compound  space group  theory  unscreened plasma energy of the conduction electrons [eV]  lowest unscreened intraband plasma energy over electric-field directions [eV]  lowest plasmon energy [eV]  negative of the ratio of the real to the imaginary part of the permittivity at 633 nm  solar absorptance of an opaque sample [%]  T_lum (film thickness 10 nm) [%]
Ba3Zn4Ga4  Immm  r²SCAN  3.52  3.11  10.61  0.22  43  36